rhombohedral SnTiCl6 (R3)
functional: r2SCAN
electronic part of the relative permittivity at the r²SCAN level: 6.24

tetragonal AlZn2AgSe4 (I-42m)
functional: r2SCAN
electronic part of the relative permittivity at the r²SCAN level: 6.34

orthorhombic Zn4CdTe4S (Imm2)
functional: r2SCAN
electronic part of the relative permittivity at the r²SCAN level: 7.39